Computed values

[TM] Mo4GaS8 (F-43m) (remark: doubtful: the cells may differ in a second way, such as a distortion that only some of them made, so their differences needn't come from the stated change): DOS near EF (about ±0.4 eV) = 0.487 states/eV per atom
[GGA-PBEsol] IrInO4 (I41md, #109): DOS near EF (about ±0.4 eV) = 0.560 states/eV per atom
[r²SCAN] Ni8CuSn2Sb (Cm, #8): DOS near EF (about ±0.4 eV) = 0.759 states/eV per atom
[MS1] Pt6AuSn (P4/mmm, #123), Au-site Ga (Ga_Au), 1 of 4 replaced: DOS near EF (about ±0.4 eV) = 0.817 states/eV per atom
[optB88-vdW] Ta3Mo (P4/nmm, #129), neutral Ta monovacancy (V_Ta) (next to 4 Mo and 10 Ta), calculated in a cell of 32 atoms: DOS near EF (about ±0.4 eV) = 1.119 states/eV per atom
[r²SCAN] GdSn3 (P4/mmm), -1.5% uniaxial strain along [110]: DOS near EF (about ±0.4 eV) = 0.501 states/eV per atom, largest atomic spin magnetic moment = 7.176 Bohr magnetons, strain energy = 0.715 meV/atom, σ (uniaxial, tension positive) = -0.677 GPa
[GFN1-xTB (tight binding)] Si11C (P3m1, #156), Si-site As (As_Si) (site 4 of 11), 2.27% As-doped: DOS near EF (about ±0.4 eV) = 0.237 states/eV per atom
[GGA-PBEsol] Fe2IrZn (Cmmm, #65), spin-parallel state: DOS near EF (about ±0.4 eV) = 0.891 states/eV per atom, spin polarization near the Fermi level = -24.44 %, largest atomic spin magnetic moment = 2.356 Bohr magnetons
[r²SCAN] CsCl-type CoSi (Pm-3m), no spin: DOS near EF (about ±0.4 eV) = 0.878 states/eV per atom
[r2SCAN+rVV10] YCo2SiAs (Fmm2, #42): DOS near EF (about ±0.4 eV) = 0.489 states/eV per atom, spin polarization near the Fermi level = 8.65 %, largest atomic spin magnetic moment = 0.786 Bohr magnetons
[LDA] Mo2O2I7Br (P1, #1): DOS near EF (about ±0.4 eV) = 0.594 states/eV per atom
[LDA+SOC] NbMn2Ga (Fm-3m, #225), spin-polarized, FM: DOS near EF (about ±0.4 eV) = 0.854 states/eV per atom, largest atomic spin magnetic moment = 1.089 Bohr magnetons, magnitude of the largest atomic orbital magnetic moment = 0.026 Bohr magnetons
[HISS] Pd9PtAl4 (P1, #1), pair in the far arrangement: DOS near EF (about ±0.4 eV) = 0.244 states/eV per atom
[r2SCAN+SOC] Cu3IrCd8 (Pm-3m, #221): DOS near EF (about ±0.4 eV) = 0.383 states/eV per atom
[MS1] Ir2Si (Pnma, #62): DOS near EF (about ±0.4 eV) = 0.472 states/eV per atom
[GGA-PBEsol] Ti6NO2 (P-31m), neutral B interstitial, 27-atom cell: DOS near EF (about ±0.4 eV) = 0.556 states/eV per atom
[r2SCAN+SOC] Mg3TaNb2N6 (C2/m, #12): DOS near EF (about ±0.4 eV) = 0.325 states/eV per atom, formation energy referenced to the R-3m phases of MgTaN2 and MgNbN2 = -5.281 meV/atom
[HSE] Y3Ni8Ag (Cm, #8), neutral Y monovacancy (V_Y) (next to 1 Ag, 12 Ni and 3 Y), calculated in a cell of 36 atoms: DOS near EF (about ±0.4 eV) = 0.581 states/eV per atom
[AM05] HgBi2 (P-3m1, #164): DOS near EF (about ±0.4 eV) = 0.419 states/eV per atom, highest zone-center phonon frequency of the computed cell = 102.4 cm-1
[r2SCAN+D3(BJ)] WNbS4 (P-6m2, #187): DOS near EF (about ±0.4 eV) = 0.367 states/eV per atom
[GGA-PBEsol] Mg3HfIn4 (C2/m, #12), Mg-site Zn (Zn_Mg) (next to 4 Hf and 8 In), 1 of 12 replaced: DOS near EF (about ±0.4 eV) = 0.468 states/eV per atom
[vdW-DF] Hf2Ti4BiSb (P-1, #2): DOS near EF (about ±0.4 eV) = 0.806 states/eV per atom
[LDA] HfMoSeTe3 (P-6m2, #187): DOS near EF (about ±0.4 eV) = 0.380 states/eV per atom
[r2SCAN+rVV10] Li5MnPt6 (Immm, #71) (remark: not the ground state): DOS near EF (about ±0.4 eV) = 0.390 states/eV per atom, spin polarization near the Fermi level = 7.50 %, largest atomic spin magnetic moment = 4.067 Bohr magnetons
[optB88-vdW] La2Rh4AgSb3 (P-4m2, #115): DOS near EF (about ±0.4 eV) = 0.627 states/eV per atom
[r²SCAN] ordered Sn0.75Ge0.25 (C2/m, #12): DOS near EF (about ±0.4 eV) = 0.111 states/eV per atom